Computed values

We ran r²SCAN+rVV10 on amorphous Sb55In13Se32 (remark: a learned potential made the glass) and found that its vibrational entropy at 300 K is 5.57 k_B per atom and its energy of zero-point motion is 19.9 meV/atom.
We ran r²SCAN+rVV10 on amorphous Zr81Y19 oxide (remark: a learned potential made the glass) and found that its vibrational entropy at 300 K is 2.32 k_B per atom and its energy of zero-point motion is 66.6 meV/atom.